Simulation summary

Q: What does DFT-r2SCAN give for rhombohedral Zn$_{2}$Ba$_{2}$CsF$_{9}$ (R3m)?
A: The hull distance is 15 meV/atom, the atomization energy per atom is 4.46 eV atom⁻¹ and the crystal density is 5.55 g/cc.

Q: What does r2SCAN+U give for CuMoF6 (I4/mmm)?
A: The hull distance is 38 meV/atom and the crystal density is 3.63 g/cc.

Task: estimate the DFT-r2SCAN result for tetragonal Nb$_{2}$BaO$_{6}$ (P4/m).
Answer: hull distance 28 meV/atom, atomization energy per atom 6.64 eV atom⁻¹ and crystal density 5.52 g/cc
As measured, Nb2BaO6 (phase not stated) has a density of 5.44 g/cm³.

Task: estimate the DFT-r2SCAN result for Na3LiHf2Se6 (C2/m).
Answer: hull distance 0.0 meV/atom, atomization energy per atom 4.26 eV atom⁻¹, crystal density 5.48 g/cc and E$_{form}$ (SOC) -1.536 eV atom⁻¹

Task: estimate the DFT-r2SCAN result for monoclinic SmKP$_{2}$S$_{7}$ (P2$_{1}$/c) (remark: 4f levels left out).
Answer: hull distance 0.0 meV/atom and crystal density 2.89 g/cc

Q: What does DFT-r2SCAN give for cubic BiLaBa$_{2}$O$_{6}$ (Fm$\bar{3}$m)?
A: The hull distance is 29 meV/atom, the atomization energy per atom is 5.30 eV atom⁻¹, the crystal density is 6.90 g/cc and the E$_{form}$ (SOC) is -2.524 eV atom⁻¹.

Task: estimate the DFT-r2SCAN result for monoclinic Zn$_{2}$MgNa$_{2}$Se$_{4}$ (C2/m).
Answer: hull distance 46 meV/atom, atomization energy per atom 2.98 eV atom⁻¹ and crystal density 4.20 g/cc

Task: estimate the DFT-r2SCAN result for monoclinic VAl$_{2}$KO$_{6}$ (C2/c).
Answer: hull distance 60 meV/atom, atomization energy per atom 5.84 eV atom⁻¹ and crystal density 2.93 g/cc

Q: What does r2SCAN+rVV10 give for monoclinic PaI$_{3}$Br (C2/m)?
A: The hull distance is 47 meV/atom, the atomization energy per atom is 3.76 eV atom⁻¹, the crystal density is 5.34 g/cc and the E$_{form}$ (SOC) is -1.205 eV atom⁻¹.

Task: estimate the DFT-r2SCAN result for monoclinic CuCaCsH$_{4}$ (P2$_{1}$/m).
Answer: hull distance 0.0 meV/atom, atomization energy per atom 2.71 eV atom⁻¹ and crystal density 3.49 g/cc

Task: estimate the r2SCAN+rVV10 result for monoclinic C$_{14}$H$_{14}$FeO$_{7}$ (P2$_{1}$).
Answer: hull distance 257 meV/atom, atomization energy per atom 4.98 eV atom⁻¹ and crystal density 1.69 g/cc

Task: estimate the DFT-r2SCAN result for Cs2MgBe2S4 (C2/m).
Answer: hull distance 43 meV/atom, atomization energy per atom 3.86 eV atom⁻¹ and crystal density 3.57 g/cc